Computed values

| Formula | Symmetry | Theory | Result |
|---|---|---|---|
| MgCdZn₂O₄ | R3m, #160 | DFT (PBEsol) | cell volume (hexagonal axes) 306.7 Å³; number of formula units Z 3 |
| CaTi₂Ir₂ | I4/mmm, #139 | HSE06 hybrid DFT | cell volume (10 atoms) 192.7 Å³ |
| Na₂Li₂Zn₂Se₃S | Cm, #8 | DFT (PBEsol) | cell volume 397.2 Å³; number of formula units Z 2; volume per atom 19.86 Å³ |
| BaSr₄Mg | Amm2, #38 | r2SCAN meta-GGA | cell volume 611.5 Å³; number of atoms in the cell 12 |
| Ta₄Pt | Fmmm, #69 | MS1 | cell volume (Z = 4) 340.2 Å³ |
| NaPd₂ | P6₃/mmc, #194 | r2SCAN meta-GGA | cell volume (12 atoms) 213.6 Å³ |
| WMoSi4 | Cmmm | SevenNet-l3i5 (machine-learned potential) | cell volume 163.5 Å³; number of formula units Z 2; volume per atom 13.62 Å³ |
| GaAlAs2 | Cm | SevenNet-0 (machine-learned potential) | cell volume 379.3 Å³; number of atoms in the cell 16 |
| Hf₃CrC₂N₂ | P4mm, #99 | PET-OMat-S (machine-learned potential) | cell volume 92.89 Å³; number of formula units Z 1 |
| SnNCl | P3m1, #156 | PBE+D3(BJ) | cell volume (3 atoms) 55.59 Å³; volume per atom 18.53 Å³ |
| MgZnRh2N2 | P4/mmm | r2SCAN meta-GGA | cell volume 71.54 Å³; number of formula units Z 1 |
| LiCuMnGeO₄ | I4̄, #82 | r²SCAN+U | cell volume (Z = 2) 187.4 Å³ |